* alpha-HgS, La-on-Hg substitution (La<sub>Hg</sub>), under the most favorable growth conditions for the defect: r²SCAN+rVV10 with HSE06 band edges formation energy with Fermi level in mid gap 1.01 eV
* CsBa2Ta3O10 (P4/mmm), interstitial Ta, in the growth that favours it most: r²SCAN with HSE06 band edges (remark: further charges may be stable) formation energy with Fermi level in mid gap -6.55 eV
* rhombohedral AlAsSeZn (R3m), O-on-As substitution (O<sub>As</sub>), under the most favorable growth conditions for the defect: r²SCAN with HSE06 band edges formation energy with Fermi level in mid gap 2.54 eV
* rhombohedral BeS (R3m), Be vacancy (V<sub>Be</sub>), Wyckoff site 3a, (x, y, z) = (0, 0, 0.68), atomic chemical potentials minimizing the defect formation energy: r²SCAN with HSE06 band edges (remark: further charges may be stable) formation energy with Fermi level in mid gap 1.34 eV
* orthorhombic Mg<sub>2</sub>S<sub>2</sub>SeZn (Cmc2<sub>1</sub>), Al-on-Mg substitution (Al<sub>Mg</sub>), under the most favorable growth conditions for the defect: r²SCAN with HSE06 band edges (remark: further charges may be stable) formation energy with Fermi level in mid gap -0.38 eV
* orthorhombic B<sub>4</sub>WY (Pbam), Y vacancy (V<sub>Y</sub>), under the most favorable growth conditions for the defect: r²SCAN with HSE06 band edges (remark: further charges may be stable) formation energy with Fermi level in mid gap 4.09 eV
* monoclinic Cu<sub>2</sub>P<sub>7</sub> (C2/m), O-on-P substitution (O<sub>P</sub>), Wyckoff site 8j, x = 0.12, y = 0.34, z = 0.17, optimal growth conditions for forming the defect: r²SCAN with HSE06 band edges (remark: further charges may be stable) formation energy with Fermi level in mid gap 1.91 eV
* trigonal As<sub>4</sub>Cu<sub>2</sub>Mg<sub>2</sub>Sr<sub>3</sub> (P-3m1), Fe-on-Mg substitution (Fe<sub>Mg</sub>), under the most favorable growth conditions for the defect: r²SCAN with HSE06 band edges formation energy with Fermi level in mid gap 0.61 eV
* Ga2TeSe2 (I41md), interstitial Te, in the growth that favours it most: r²SCAN+rVV10 with HSE06 band edges (remark: further charges may be stable) formation energy with Fermi level in mid gap 1.14 eV
* monoclinic Br<sub>2</sub>LaS<sub>2</sub>Sb (P2<sub>1</sub>/c), Sb on the La site (Sb<sub>La</sub>), 4e site at (0.38, 0.62, 0.26), most favorable growth conditions for the defect: r²SCAN+rVV10 with HSE06 band edges (remark: further charges may be stable) formation energy with Fermi level in mid gap 0.59 eV
* orthorhombic Bi<sub>3</sub>GaS<sub>6</sub> (Cmc2<sub>1</sub>), Si-on-Ga substitution (Si<sub>Ga</sub>), under the most favorable growth conditions for the defect: r²SCAN+rVV10 with HSE06 band edges formation energy with Fermi level in mid gap -0.33 eV
* HfO2 (Pca21), Y on Hf's site, in the growth that favours it most: r²SCAN with HSE06 band edges formation energy with Fermi level in mid gap -0.18 eV
* Cs3Pr2PmS6 (C2/m), Ba on Cs's site, site 4g at 0 0.33 0, in the growth that favours it most: r²SCAN+rVV10 with HSE06 band edges formation energy with Fermi level in mid gap -0.53 eV
* orthorhombic HfO<sub>3</sub>Sr (Pnma), Sr vacancy (V<sub>Sr</sub>), under the most favorable growth conditions for the defect: r²SCAN with HSE06 band edges formation energy with Fermi level in mid gap -0.04 eV
* orthorhombic Al<sub>4</sub>Bi<sub>2</sub>O<sub>9</sub> (Pbam), N-on-O substitution (N<sub>O</sub>), 4g position, fractional coordinates 0.14, 0.07, 0, growth environment where the defect forms most readily: r²SCAN with HSE06 band edges (remark: further charges may be stable) formation energy with Fermi level in mid gap 3.53 eV
* trigonal O6 Sn1 Ti2 (P-31m, no. 162), erbium incorporated on the tin sublattice, defect formation energy minimized over growth conditions: r²SCAN with HSE06 band edges (remark: further charges may be stable) formation energy with Fermi level in mid gap 0.45 eV
* tetragonal As<sub>4</sub>In<sub>2</sub>MgSn (I-42m), Al-on-Mg substitution (Al<sub>Mg</sub>), under the most favorable growth conditions for the defect: r²SCAN+rVV10 with HSE06 band edges formation energy with Fermi level in mid gap -0.03 eV
* wurtzite-derived BeN<sub>2</sub>Si, Li-on-Be substitution (Li<sub>Be</sub>), under the most favorable growth conditions for the defect: r²SCAN with HSE06 band edges (remark: further charges may be stable) formation energy with Fermi level in mid gap 0.62 eV
* monoclinic Al<sub>2</sub>Se<sub>3</sub> (Cc), Be-on-Al substitution (Be<sub>Al</sub>), Wyckoff site 4a, (x, y, z) = (0, 0.08, 0), atomic chemical potentials minimizing the defect formation energy: r²SCAN+rVV10 with HSE06 band edges (remark: further charges may be stable) formation energy with Fermi level in mid gap 0.16 eV
* 2H-CuInO<sub>2</sub> (P6<sub>3</sub>/mmc), In on the Cu site (In<sub>Cu</sub>), under the most favorable growth conditions for the defect: r²SCAN with HSE06 band edges (remark: further charges may be stable) formation energy with Fermi level in mid gap 2.11 eV
* Ruddlesden–Popper O<sub>7</sub>Sr<sub>3</sub>Ti<sub>2</sub> (I4/mmm), native Sr interstitial (Sr<sub>i</sub>), under the most favorable growth conditions for the defect: r²SCAN with HSE06 band edges (remark: further charges may be stable) formation energy with Fermi level in mid gap 0.40 eV
* monoclinic Cu<sub>2</sub>Ga<sub>2</sub>SSe<sub>3</sub> (C2), Se on the S site (Se<sub>S</sub>), under the most favorable growth conditions for the defect: r²SCAN with HSE06 band edges formation energy with Fermi level in mid gap -0.03 eV
* monoclinic O<sub>9</sub>Ta<sub>2</sub>Te<sub>2</sub> (P2<sub>1</sub>/c), O vacancy (V<sub>O</sub>), 4e site at (0.28, 0.07, 0.91), most favorable growth conditions for the defect: r²SCAN with HSE06 band edges (remark: further charges may be stable) formation energy with Fermi level in mid gap 0.70 eV
* monoclinic Al<sub>2</sub>InSb<sub>3</sub> (Cc), Si-on-Al substitution (Si<sub>Al</sub>), Wyckoff site 4a, (x, y, z) = (0.0, 0.42, 1.0), atomic chemical potentials minimizing the defect formation energy: r²SCAN+rVV10 with HSE06 band edges formation energy with Fermi level in mid gap 0.93 eV
* triclinic Al<sub>3</sub>GaO<sub>6</sub> (P-1), native O interstitial (O<sub>i</sub>), under the most favorable growth conditions for the defect: r²SCAN with HSE06 band edges (remark: further charges may be stable) formation energy with Fermi level in mid gap 3.38 eV
* Ge2TeSe (Pm), interstitial Se, in the growth that favours it most: r²SCAN+rVV10 with HSE06 band edges (remark: further charges may be stable) formation energy with Fermi level in mid gap 1.59 eV
* triclinic Nb<sub>2</sub>Se<sub>9</sub> (P-1), N-on-Se substitution (N<sub>Se</sub>), Wyckoff position 2i (0.08, 0.84, 0.17), at the chemical potential limit that most favours the defect: r²SCAN+rVV10 with HSE06 band edges formation energy with Fermi level in mid gap 2.78 eV
* monoclinic NaSbS2 (C2/c), N on S's site, in the growth that favours it most: r²SCAN with HSE06 band edges formation energy with Fermi level in mid gap 2.31 eV
* orthorhombic GeO<sub>4</sub>Sr<sub>2</sub> (Pna2<sub>1</sub>), Cl-on-O substitution (Cl<sub>O</sub>), Wyckoff site 4a, (x, y, z) = (0.14, 0.33, 0.61), atomic chemical potentials minimizing the defect formation energy: r²SCAN with HSE06 band edges formation energy with Fermi level in mid gap 1.89 eV
* tetragonal As<sub>2</sub>CuGa<sub>3</sub>Te<sub>2</sub> (P-4m2), Te vacancy (V<sub>Te</sub>), under the most favorable growth conditions for the defect: r²SCAN+rVV10 with HSE06 band edges (remark: further charges may be stable) formation energy with Fermi level in mid gap 2.09 eV
* orthorhombic O<sub>3</sub>PbRb<sub>2</sub> (Pnma), H in an interstitial position (H<sub>i</sub>), under the most favorable growth conditions for the defect: r²SCAN with HSE06 band edges formation energy with Fermi level in mid gap 0.06 eV
* rhombohedral AlIn<sub>3</sub>O<sub>6</sub> (R-3), Sn-on-In substitution (Sn<sub>In</sub>), under the most favorable growth conditions for the defect: r²SCAN with HSE06 band edges (remark: further charges may be stable) formation energy with Fermi level in mid gap -1.22 eV